crystal & functional & result \\
\hline
rhombohedral perovskite LaCuO$_3$(10-14) on hexagonal WC(11-20) & r²SCAN+rVV10 & separation work 4.35 J m-2; d$_{min}$ (film–substrate) 1.39 Å; work function difference (LaCuO$_3$ minus WC) 1.10 eV \\
orthorhombic Sc$_2$Te$_3$(001) on tetragonal BaTiO$_3$(110) & r²SCAN+rVV10 & separation work 1.29 J m-2; d$_{min}$ (film–substrate) 1.91 Å; interface dipole 0.742 eV \\